{"formula": "ordered Cd0.5Zn0.5Se", "sg": "#62", "xc": "r2SCAN+rVV10", "volume [Å³ per atom]": 24.3}
{"formula": "glassy copper-lanthanum-aluminum (64 at.% Cu, 23 at.% La and 13 at.% Al)", "xc": "r2SCAN", "remark": "a learned potential made the glass", "density [g/cm³]": 6.969, "mean bond length [Å]": 2.901, "formation energy [eV/atom]": -0.155}